1. Ba2ThZrO6 (space group P2_1/c), oxygen-site vacancy (V(O)): the study of a defect (r²SCAN, against HSE06's band edges) O vacancy formation energy under O-poor conditions with the Fermi level at mid-gap -0.96 eV